Simulation summary

HSE06 + SOC gives the interface of GaSb with InSb0.4375P0.5625 on a (110) InSb0.4375P0.5625 substrate an electron barrier from the first layer into the second of -0.377 eV, a hole barrier from the first layer into the second of 0.433 eV, a theoretical first layer's gap of 0.438 eV and a theoretical second layer's gap of 0.494 eV. r2SCAN gives AlPtPdY in P6_3mc an interband ε2 (3 eV) of 10 and an interband ε2 (5 eV) of 5.9. r2SCAN gives Pt12Ni3Cr in P4/mmm a states at the Fermi level per eV per atom of its element (Cr 3d) of 1.30, a states at the Fermi level per eV per atom of its element (Ni 3d) of 1.81 and a states at the Fermi level per eV per atom of its element (Pt 5d) of 1.07. r2SCAN+rVV10 predicts that SmPSe4 in P-1 has a hole density of states mass of 3.2 m_e, an effective density of valence states at 300 K of 1.5e+20 per cm³ and a distance to the next valence band of 0.09 eV. r2SCAN+SOC gives ordered K2PtSe0.5S1.5 in C2 a mean electron effective mass of 0.68 m_e. r2SCAN with HSE06 band edges gives chlorine replacing oxygen (Cl_O) in CsSmC2O6 in C2/c (8f (0.09, 0.38, 0.1), growth conditions giving the lowest defect formation energy) a formation energy with Fermi level at valence band top (charge +1) of -0.06 eV, a formation energy with Fermi level at valence band top (charge 0) of 3.29 eV and a formation energy with Fermi level at valence band top (charge -1) of 6.98 eV. r2SCAN+rVV10 predicts that SnIn2S5 in P-1 has a theoretical band gap of 1.16 eV. r2SCAN predicts that ZrTiY in P3m1 has a lowest optical phonon at the zone centre (negative if imaginary) of 52.93 cm⁻¹.